| Compound | Space group | Functional | Js [T] | Degree of spin polarisation at the Fermi energy [%] |
|---|---|---|---|---|
| tetragonal Pt2Co2GeSi | P4mm, #99 | r2SCAN | 0.26 | -72 |